First-principles data

Task: estimate the r2SCAN meta-GGA result for Mn₄Ge₇ (P-4c2).
Answer: spin polarisation at Fermi level 0.0 %

Task: estimate the r2SCAN meta-GGA result for MnMoN₂ (Pbcm).
Answer: rms displacement along one axis at 0 K (Mn) 0.044 Å, rms displacement along one axis at 0 K (Mo) 0.027 Å and rms displacement along one axis at 0 K (N) 0.050 Å

Q: What does HSE06 + spin-orbit coupling give for stannite Cu₂BeSnS₄?
A: The undoped Seebeck coefficient (a, 600 K) is -515 μV/K, the undoped Seebeck coefficient (a, 900 K) is -361 μV/K and the undoped Seebeck coefficient (c, 900 K) is 59 μV/K.

Task: estimate the r2SCAN meta-GGA result for Pd₇SbP₂ (I4/mmm).
Answer: mean Bader charge (Pd) -0.08 e, mean Bader charge (Sb) 0.51 e and mean Bader charge (P) 0.01 e